Crystal, Space group, System, Method, Remark, Result
BaAg2Ge2, I4/mmm, -, r²SCAN, -, modulus of rigidity (G) 34.9 GPa; elastic modulus 88.5 GPa; negative ratio of transverse to axial strain 0.27; crystallographic density Dx 7.20 g/cm^3; modulus of hydrostatic compression 63.8 GPa; universal anisotropy 0.28
BeZnGe2As4, I-4, (102) slab, r²SCAN, -, surface energy σ 0.84 J/m²
K2CuVS4 (potassium copper vanadium sulfide), Fddd, "(100) slab, d_slab = 5.3 Å", PBEsol, -, surface electron affinity 3.62 eV
Li2PdF6 (lithium palladium fluoride), P42/mnm, -, r²SCAN, -, rms atomic displacement of lithium per Cartesian direction at 298 K 0.124 Å; rms atomic displacement of palladium per Cartesian direction at 298 K 0.078 Å; rms atomic displacement of fluorine per Cartesian direction at 298 K 0.112 Å
Sn2Ge3 (tin germanide), C2/m, -, r²SCAN, "metallic, and in good metals electrons carry most of the heat; the lattice part leaves out scattering by electrons, so may be too high", wavenumber of the lowest-lying optical phonon at the Brillouin zone centre (negative if imaginary) 51.93 1/cm; direction-averaged lattice contribution to the thermal conductivity at 300 K 17.50 W m-1 K-1; Tr(κL)/3 at 300 K with zero isotopic mass variance 18.60 W m-1 K-1
lime (CaO), -, oxygen vacancy defect, r2SCAN with HSE06 band edges, further charges may be stable, (+1/+2) defect level above the top of the valence band 2.12 eV; (+1/+2) defect level below the bottom of the conduction band 3.19 eV; (0/+1) defect level above the top of the valence band 3.92 eV; (0/+1) defect level below the bottom of the conduction band 1.39 eV
C24H10N2Na2O18Zn4, C2/m, -, r2SCAN+rVV10, -, average volume per atom 10.8 A^3/atom
Nb-V-Pd compound NbVPd2, P4/mmm, -, PBEsol, -, elastic stiffness constant C33 361.6 GPa; elastic stiffness constant C44 129.6 GPa; Poisson's ratio (Voigt–Reuss–Hill average) 0.307